Simulation summary

| Compound | Space group | Theory | Result |
|---|---|---|---|
| PdAu₅ | #65 | EAM (force field) | cell volume (12 atoms) 199.1 Å³ |
| YSc2Pd3 | P4/mmm | GGA-PBEsol | cell volume (Z = 1) 111.1 Å³; volume per atom 18.52 Å³ |